Simulation summary

With PET-MAD, harmonic, at constant volume, on a structure that the potential relaxed and DFT didn't, we obtain for LaN6NbTa2 in Cm a harmonic heat capacity at 298 K by a learned potential of 190 J/(mol K).
Calculations on B5Ta3W2 in C2/c with a learned potential, harmonic, at constant volume, on a structure that the potential relaxed and DFT didn't yield a harmonic heat capacity at 298 K by a learned potential of 186 J/(mol K).
Calculations on Bi2CuInO6 in P-1 with PET-MAD, harmonic, at constant volume, on a structure that the potential relaxed and DFT didn't yield a harmonic heat capacity at 298 K by a learned potential of 207 J/(mol K).
With a learned potential, harmonic, at constant volume, without any electrons' part, on a structure that the potential relaxed and DFT didn't, we obtain for ScAl4Bi4 in P21/m a harmonic heat capacity at 298 K by a learned potential of 210.6 J/(mol K).
With PET-MAD, harmonic, at constant volume, on a structure that the potential relaxed and DFT didn't, we obtain for Y2PtO5 in C2/m a harmonic heat capacity at 298 K by a learned potential of 155.2 J/(mol K).
Calculations on GeTe6Y2Zr in Fdd2 with PET-MAD, harmonic, at constant volume, on a structure that the potential relaxed and DFT didn't yield a harmonic heat capacity at 298 K by a learned potential of 243 J/(mol K).
Calculations on CoSnNb2O8 in C2/m with a learned potential, harmonic, at constant volume, without any electrons' part, on a structure that the potential relaxed and DFT didn't yield a harmonic heat capacity at 298 K by a learned potential of 223 J/(mol K).
With PET-OMat, harmonic, at constant volume, on a structure that the potential relaxed and DFT didn't, we obtain for NiRuW in P-6m2 a harmonic heat capacity at 298 K by a learned potential of 70.5 J/(mol K).